We ran r2SCAN+rVV10 on the (100) CaCu₂O₂ surface in I4₁/amd and found that its surface energy per unit area is 0.93 J/m².

When the (110) Bi₃AsS₆ surface in Cmc2₁ (outermost layer S, subsurface Bi) is calculated with r2SCAN+rVV10, the surface energy per unit area is 0.37 J/m².

We ran r2SCAN on the (101) LiBiS₂ surface in Pnma and found that its surface energy per unit area is 0.30 J/m².

When the (001) Li₂Ta₃N₅ surface in C2/m is calculated with r2SCAN, the surface energy per unit area is 1.38 J/m².

We ran MACE-MPA-0 (machine-learned potential) on the (100) Ag₇Cu₂ surface in P-1 (19.2 Å thick) (remark: doubtful: a label or description may not fit the structure that was computed) and found that its surface energy per unit area is 0.92 J/m².

We ran r2SCAN on the (20-1) Cr₅S₈ surface in C2/m and found that its surface energy per unit area is 0.64 J/m².

When the (100) Mn₃Fe surface in P1 is calculated with r2SCAN, the surface energy per unit area is 1.92 J/m².

When the (110) Sc₇Ga₃N₂ surface in Cmmm (outermost layer a half-occupied layer of Ga, subsurface Sc and Ga) is calculated with r2SCAN, the surface energy per unit area is 1.49 J/m².

We ran r2SCAN on the (101) Zn₂GeSiAs₄ surface in I-4 and found that its surface energy per unit area is 0.80 J/m².

When the (110) InSn surface in I4₁/amd (8.6 Å thick) is calculated with BEEF-vdW (remark: doubtful: it includes the strain energy of another functional's geometry), the surface energy per unit area is 0.43 J/m².

We ran PBEsol on the (100) surface of Mg4NiO5 in C2/m (17.1 Å film) and found that its surface energy per unit area is 3.13 J/m².

When the (10-10) surface of BaIn2As2 in P63/mmc is calculated with r2SCAN+rVV10, the surface energy per unit area is 0.70 J/m².

We ran r2SCAN+rVV10 on the (20-21) surface plane of NF₃ (trifluoramine) in P6₃ and found that its surface energy per unit area is 0.08 J/m².

We ran BEEF-vdW on the (100) Hf₂Nb₃TiC₆ surface in C2/m (14.3 Å thick) (remark: doubtful: it includes the strain energy of another functional's geometry) and found that its surface energy per unit area is 3.42 J/m².

We ran r2SCAN on the (100) Pb₂Ti₃O₈ surface in C2/m and found that its surface energy per unit area is 0.14 J/m².

We ran r2SCAN on the (10-1) TlBa₁₆Cu₃₁O₃₂ surface in C2/m (remark: perhaps lowered by a distortion) and found that its surface energy per unit area is 0.76 J/m².

When the (001) surface of Hf3SiO8 in I-42m is calculated with r2SCAN, the surface energy per unit area is 1.43 J/m².

When the (100) Cd₃InCr₈AsSe₃S₁₂ surface in Pm is calculated with r2SCAN (remark: may be polar), the surface energy per unit area is 0.87 J/m².

When the (013) ReRuOsB₆ surface in Ama2 is calculated with r2SCAN, the surface energy per unit area is 2.83 J/m².

We ran r2SCAN+rVV10 on the (001) CsTbSiS₄ surface in P2₁2₁2₁ (outermost layer Cs, subsurface S) and found that its surface energy per unit area is 0.26 J/m².

We ran r2SCAN on the (20-1) surface of Hf2Nb2C3 in C2/m (ending in Hf over C) and found that its surface energy per unit area is 3.02 J/m².

When the (21-30) In₈SbP₇ surface in P3m1 is calculated with r2SCAN+rVV10, the surface energy per unit area is 0.71 J/m².

We ran r2SCAN on the (411) ScAu₈ surface in I4/mmm and found that its surface energy per unit area is 0.92 J/m².

We ran r2SCAN on the (130) surface of CdZnSiAs2S in Cmc21 and found that its surface energy per unit area is 0.45 J/m².

When the (001) surface of Cu2MgO4 in I41/amd is calculated with r2SCAN, the surface energy per unit area is 0.79 J/m².

When the (10-10) Nd₃ScBi₅ surface in P6₃/mcm is calculated with r2SCAN+rVV10, the surface energy per unit area is 0.67 J/m².

We ran r2SCAN on the (100) surface of NbSe4 in P4/mcc and found that its surface energy per unit area is 0.12 J/m².

We ran r2SCAN on the (0001) surface of Zr5Ga2C3 in R-3m and found that its surface energy per unit area is 2.00 J/m².

When the (10-11) NdCu₂BS₄ surface in P3₁21 is calculated with r2SCAN, the surface energy per unit area is 0.62 J/m².

When the (11-20) surface of MgGaBi in P3m1 is calculated with r2SCAN+rVV10, the surface energy per unit area is 0.30 J/m².

When the (021) surface of YSe5 in Cmcm is calculated with r2SCAN+rVV10, the surface energy per unit area is 0.22 J/m².

When the (111) Hf₄Pt₄InSb₃ surface in P-43m is calculated with r2SCAN, the surface energy per unit area is 1.08 J/m².